| Crystal | Space group | Theory | net magnetization [μB/atom] |
|---|---|---|---|
| Ta2O3(C2O4)2 | C2/m | r2SCAN+rVV10 | 0.00 |
| K2SiAs2 | Ibam | HSEsol | 0.00 |
| CdAlCl4 | P-1 | HSE06+D3 | 0.00 |
| Li3LaP2 | P-3m1 | DFT (r2SCAN) | 0.00 |
| CsC8P | P-1 | r2SCAN+rVV10 | 0.00 |
| P4TeS4 | P21 | r2SCAN+D4 | 0.00 |
| ordered Sc0.5Al0.5N | Pmc21 | DFT (r2SCAN) | 0.00 |
| La3Tl5 | Cmcm | r2SCAN+rVV10 | 0.00 |
| Sr(BrO3)2 | Fdd2 | DFT (r2SCAN) | 0.00 |
| KPb2 | Fd-3m | DFT (r2SCAN) | 0.00 |
| LiMnO2 | Pmmn | r2SCAN+rVV10 | 0.00 |
| CsMgPdF5 | Imma | r2SCAN+rVV10 | 0.00 |